trigonal Sc3ZrSn2C2 [P3m1, No. 156], (10-10) face, top layer Sn (out of Sc2Sn), then ScZr (out of ScZrSn) and 2 C by r²SCAN -> E_vac − EF 3.53 eV
hexagonal Ta4WGa3C [P6322, No. 182], (10-10) face by r²SCAN -> E_vac − EF 4.77 eV
orthorhombic La2NiSn4 [Amm2, No. 38], (010) face, film thickness 4.5 Å by PBEsol -> E_vac − EF 3.26 eV
orthorhombic La2PtCuSn4 [Amm2, No. 38], (100) face, top layer LaCuSn2, then LaPtSn2 by r²SCAN -> E_vac − EF 3.98 eV
monoclinic Cu3Al [C2/m, No. 12], (100) face by r²SCAN -> E_vac − EF 4.89 eV
orthorhombic La2InTe [Cmcm, No. 63], (010) face by r²SCAN+rVV10 -> E_vac − EF 3.31 eV
trigonal In2Te [P-3m1, No. 164], (10-10) face by r²SCAN+rVV10 -> E_vac − EF 3.88 eV
orthorhombic Sc6Ir5Pt [Cmmm, No. 65], (010) face, film thickness 6.6 Å by HISS -> E_vac − EF 4.29 eV
tetragonal Sc4Cu3Ag [P4/mmm, No. 123], (100) face, top layer 4 Sc, then Cu3Ag by r²SCAN -> E_vac − EF 3.41 eV
cubic ScAu2Zn [Fm-3m, No. 225], (110) face, film thickness 6.9 Å by optPBE-vdW -> E_vac − EF 4.12 eV
monoclinic Sc3PdGa3 [C2/m, No. 12], (113) face by r²SCAN -> E_vac − EF 4.10 eV
orthorhombic LaRhGe2 [Cmcm, No. 63], (001) face, film thickness 8.7 Å by r²SCAN -> E_vac − EF 3.95 eV